compound	symmetry	theory	crystallographic density D_x [g cm⁻³]	experiment
SrO	P-3m1	revTPSS	5.00	SrO (rock salt, Fm-3m): density = 5.009 g/cm³ (polycrystal)